Calculated properties

We ran DFT-HSE06 on cubic perovskite sodium tantalate and found that its cell volume V is 61.17 Å³ and its number of atoms in the cell is 5.
We ran DFT-PBEsol on ordered Sn0.5Ge0.5 in P6_3mc, no. 186 and found that its unit cell volume is 114.2 Å³ and its number of atoms in the cell is 4.